First-principles data

orthorhombic Er$_{3}$O$_{4}$Cl (Cmcm) / r2SCAN, of the electrons alone, at long wavelengths / birefringence: 0.031 / index of refraction: 1.891
CaTiF5 (C2/c) / HSE06, on the structure from r2SCAN+U, of the electrons alone, at long wavelengths / birefringence: 0.025 / index of refraction: 1.445
AgPa3N4S2 (I-4m2, No. 119) / HSE06, of the electrons alone, at long wavelengths / birefringence: 0.214 / index of refraction: 3.009
trigonal W$_{7}$O$_{26}$P$_{2}$ (P321) / r2SCAN+U, of the electrons alone, at long wavelengths / birefringence: 0.125 / index of refraction: 2.042
orthorhombic V$_{2}$MgO$_{5}$ (Cmcm) / HSE06, on the structure from r2SCAN+U, of the electrons alone, at long wavelengths / birefringence: 0.061 / index of refraction: 1.844
tetragonal AlLaN$_{2}$ (I$\bar{4}$2d) / r2SCAN, of the electrons alone, at long wavelengths / birefringence: 0.118 / index of refraction: 2.609
V7SbO20 (P1) / r2SCAN, of the electrons alone, at long wavelengths / birefringence: 0.323 / index of refraction: 2.383
Ba2MgTiO5 (Ima2) / r2SCAN+U, of the electrons alone, at long wavelengths / birefringence: 0.069 / index of refraction: 2.019